Computed values

r²SCAN+rVV10 predicts that the (10-11) surface of Ag3BiTe3 in R-3 (ending in Te over Ag) has a displacement of surface tellurium atoms away from the middle of the slab of 0.23 Å.

hybrid DFT (HSE06) predicts that a defect pair of a substitutional F impurity at the O site and an O vacancy in ZnO (remark: shallow levels aren't counted) has a maximum stable charge of 3 e and a lower limit of the stable charge-state range of 1 e.